DFT results

Crystal; Space group; System; experiment; Theory; Remark; Result
Hg2MoO4; P2/c; -; -; HSE06; -; computed electronic band gap 2.8 eV
Au3ClI2; Cmme; -; -; rev-vdW-DF2; -; "ρ 8.17 g/cm^3; E_hull (compound itself excluded from the hull) 21 meV atom⁻¹"
Ba2GePt2; C2/c; nonmagnetic calculation; -; GGA-PBE; -; "ρ 9.35 g/cm^3; cohesive energy per atom 4.47 eV atom⁻¹; DOS at EF 0.53 per eV per atom"
MnP-type NiSi(100) surface; -; 5.1 Å thin film; NiSi (Pnma): work function = 4.7 eV; revPBE; -; WF 4.6 eV
Ta3Ni; Pm-3m; -; -; MACE-MPA-0 (machine-learned potential); doubtful: the cell is unstable against strain in DFT; "second-order elastic constant C11 156.0 GPa; second-order elastic constant C12 171.7 GPa; second-order elastic constant C44 63.08 GPa"
C4CaO4; C2/m; gap: HSE06, wavelength: 589, thickness: 500; -; an independent-particle absorption spectrum (r2SCAN, shifted to HSE06's gap); -; "computed absorption onset relative to the band gap 0.18 eV; optical absorption coefficient α at 589 nm 0.00 per μm; theoretical maximum solar cell efficiency for a film 500 nm thick 0.1 %; refractive index at 589 nm 1.87; Δn(589 nm) 0.572; V-number 16.7"
Ba11Gd4O17; R-3m; -; -; r²SCAN; -; "highest magnetic moment on any atom 6.86 Bohr magnetons; magnetization 0.00 T; min(E_non-FM) − EFM -3 meV per magnetic atom"
Ba3P14; C2/m; -; -; r2SCAN+rVV10; -; formation energy -0.5 eV atom⁻¹